Calculations on YScInN₃ (#6) with DFT (r2SCAN) yield a cell volume V of 155.7 Å³, a number of atoms in the cell of 12 and a volume per atom of 12.97 Å³.
Calculations on HfTiS₄ (#12) with r2SCAN+D3(BJ) yield a cell volume V of 247.7 Å³ and a number of formula units Z of 2.
With DFT (r2SCAN), we obtain for BaPbBr3Cl (P21/m) a cell volume V (Z = 2) of 373.7 Å³ and a volume per atom of 31.14 Å³.
Calculations on AgCd2GaS4 (I-42m) with DFT (r2SCAN) yield a cell volume V (16 atoms) of 374.9 Å³.
With DFT (PBEsol), we obtain for W₃Zn₂CdAl₆ (#69) a cell volume V (Z = 4) of 721.7 Å³.
Calculations on In₂WO₃ (#2) with DFT (r2SCAN) yield a cell volume V (Z = 6) of 587.2 Å³.
With PBE+D3(BJ), we obtain for TiPBr (P3m1) a cell volume V (3 atoms) of 62.18 Å³ and a volume per atom of 20.73 Å³.
Calculations on ScMnGe (#129) with PET-OMat-S (machine-learned potential) yield a cell volume V of 100.4 Å³ and a number of atoms in the cell of 6.
With hybrid DFT (HSE06), we obtain for BaSiCl6 (Fm-3m) a cell volume V (32 atoms) of 1160 Å³.
Calculations on Y₂ZrIn₂ (#71) with DFT (PBEsol) yield a cell volume V (10 atoms) of 262.5 Å³.
Calculations on LaZnInGa2 (Imm2) with PBEsol+D3 yield a cell volume V (Z = 2) of 203.1 Å³.
Calculations on CsCl-type PdMg (#221) with DFT (PBEsol) yield a cell volume V of 31.10 Å³ and a number of formula units Z of 1.